compound  symmetry  case  theory  remark  result  observed
Er2SiO4Se  Pbcm  at 300 K  DFT-r2SCAN  -  median free path (heat carriers) 16 nm; median speed (heat carriers) 2.2 km/s; median lifetime (heat carriers) 7.6 ps  -
La<sub>3</sub>Pd<sub>12</sub>Zr  P4/mmm  -  DFT-r2SCAN  metallic, and in good metals electrons carry most of the heat  bulk over shear modulus 2.40; longitudinal sound speed 4.42 km/s; transverse sound speed 2.29 km/s; mean sound speed 2.56 km/s; Debye temperature 292 K; minimum lattice thermal conductivity 0.73 W/(m K)  -
C<sub>14</sub>H<sub>16</sub>O<sub>8</sub>S  P2<sub>1</sub>  -  r2SCAN+rVV10  -  field gradient Vzz (S) 8.17 ×10²¹ V/m²; field gradient's asymmetry (S) 0.05; quadrupole coupling size (S) 13.7 MHz; highest NQR line (S) 6.86 MHz  -
CeGaMg  P-62m  -  DFT-r2SCAN  -  density 5.24 g/cm³; energy above competing phases -50 meV/atom; cohesive energy 3.33 eV/atom; states at Fermi level 0.14 per eV per atom  -
CCoY  P4<sub>2</sub>/mmc  -  DFT-r2SCAN  -  density 5.79 g/cm³; energy above competing phases -43 meV/atom; cohesive energy 5.86 eV/atom; states at Fermi level 0.24 per eV per atom  -
Mg3CdO4  Pmn21  -  DFT-r2SCAN  -  refractive indices for light polarised (along a) 1.801; refractive indices for light polarised (along b) 1.796; refractive indices for light polarised (along c) 1.833  -
Fe2Pd  P4/nmm  -  DFT-r2SCAN  -  shear modulus 59 GPa; Young's modulus 158 GPa  -
Co<sub>3</sub>Hf  Pm-3m  -  DFT-HSE06  doubtful: the run may have ended in a false, metastable or unconverged electronic or spin state  net moment 0.8 μB per atom  Co3Hf (C15, Fd-3m): saturation moment per atom = 0.09 μB